Simulation summary

compound  symmetry  method  result
C14H26CoO6  P-1  r2SCAN+rVV10  principal EFG component V_zz at the Co site 10.9 ×10²¹ V/m²; η_Q(Co) 0.99; absolute value of the nuclear quadrupole coupling constant of cobalt 110 MHz; max. NQR freq. (Co) 21.2 MHz
PdCuAc2O6  P2_1/c, No. 14  r2SCAN+U  principal EFG component V_zz at the Cu site -19.9 ×10²¹ V/m²; η_Q(Cu) 0.06; absolute value of the nuclear quadrupole coupling constant of copper 106 MHz; max. NQR freq. (Cu) 52.9 MHz; principal EFG component V_zz at the Ac site 17.6 ×10²¹ V/m²; η_Q(Ac) 0.99